First-principles data

At the r2SCAN meta-GGA level, Ce2Al2Sn (Cmcm) shows a shortest Al–Al distance of 2.52 Å, a shortest Al–Sn bond length of 2.71 Å, a shortest Ce–Sn bond length of 3.27 Å and a shortest Ce–Al bond length of 3.34 Å.

At the r2SCAN meta-GGA level, Y2Al3Sn4 (Cmce) shows an E_form of -0.30 eV/atom.